compound & space group & theory & energy above hull [meV/atom] & cohesive energy [eV/atom] & density [g/cm³] & formation energy with spin-orbit coupling [eV/atom] \\
\hline
TlAg(SeO$_3$)$_2$ & C2/c & DFT-r2SCAN & 16 & 3.43 & 6.16 & -0.707 \\